Simulation summary

We ran r²SCAN on Pt3Cu3Ga2 (space group Pmmm) and found that its shortest Cu–Cu distance is 2.61 angstrom, its distance between the nearest platinum and copper atoms is 2.63 angstrom and its distance between the nearest platinum and gallium atoms is 2.64 angstrom.
We ran r²SCAN on HgGa4As4S (space group R3m) and found that its average high-frequency dielectric constant ε∞ is 11.24.